Calculated properties

| crystal | symmetry | theory | estimated energy of Eu²⁺'s lowest 4f-5d absorption [eV] |
|---|---|---|---|
| SrAlSiN3 | Cc, monoclinic | r2SCAN+U ΔSCF, scaled to measurement | 2.50 |